Simulation summary

hybrid DFT (HSE06) run on PbNi2Sn2O7 (I4/mmm) (remark: not the ground state) finished: unit cell volume = 287.2 Å³, number of atoms in the cell = 24, volume per atom = 11.96 Å³
r2SCAN+D4 run on GaSbTe (Pbam) finished: conventional cell volume (Z = 8) = 756.7 Å³
DFT (PBEsol) run on Sr2ZnNAs (P2_1/m) finished: volume of the unit cell = 220.0 Å³, number of atoms in the cell = 10
rev-vdW-DF2 run on BaAu2PbTe4 (I222) finished: conventional cell volume (16 atoms) = 560.7 Å³
DFT (r2SCAN) run on Sr2MoO5 (P212121) finished: cell volume V = 443.2 Å³, number of atoms in the cell = 32
PET-OMAD-S (machine-learned potential) run on LaCuIn3 (Fmm2) finished: volume of the conventional unit cell = 465.3 Å³, number of atoms in the cell = 20, volume per atom = 23.26 Å³
PBE+U run on AgMnVF6 (C2) finished: unit cell volume (Z = 6) = 801.4 Å³
DFT (PBEsol) run on Mn6ZnAlC2 (P4/mmm) finished: cell volume V = 107.8 Å³, number of formula units Z = 1
DFT (r2SCAN) run on ramsdellite TiO2 (Pnma) finished: volume of the unit cell = 136.0 Å³, number of atoms in the cell = 12, volume per atom = 11.33 Å³
DFT (PBEsol) run on Li2CrOCl5 (Cm) finished: unit cell volume (Z = 2) = 392.7 Å³, volume per atom = 21.82 Å³
DFT (PBE) run on Ba3Zr2S7 (P4_2/mnm) finished: conventional cell volume = 1298 Å³, number of formula units Z = 4
r2SCAN+rVV10 run on Cu5Be2B5Te12 (I-4) finished: conventional cell volume (48 atoms) = 1038 Å³, volume per atom = 21.62 Å³
DFT (r2SCAN) run on AcP5 (P2_1/m) finished: unit cell volume = 282.6 Å³, number of formula units Z = 2
DFT (r2SCAN) run on Sc3Ir3Ge2B (P-62m) finished: unit cell volume (9 atoms) = 136.0 Å³, volume per atom = 15.11 Å³
DFT (r2SCAN) run on Sc2Ni2Pb (Cmmm) finished: cell volume V (Z = 2) = 179.3 Å³
MACE-MPA-0 (machine-learned potential) run on CsRbK2PdPtTe4 (P1) finished: cell volume = 363.0 Å³, number of atoms in the cell = 10